Q: What does HSE06 give for the titanium niobium gallium arsenide TiNbGa2As2 (P4mm)?
A: The density of states within about 0.2 eV of the Fermi energy is 0.362 states/eV per atom, the Hill shear modulus is 62.06 GPa, the Young's modulus (Voigt–Reuss–Hill average) is 159.9 GPa, the C11 is 212.5 GPa, the C12 is 109.9 GPa and the C13 is 65.08 GPa.